Benchmark for U2OsC2 (I4/mmm)

Lattice constant c: calculated: GGA-PBEsol 12.35 Å | lab: 12.58 Å (filled MoSi2 type)
Lattice constant a: calculated: GGA-PBEsol 3.412 Å | lab: 3.46 Å (filled MoSi2 type)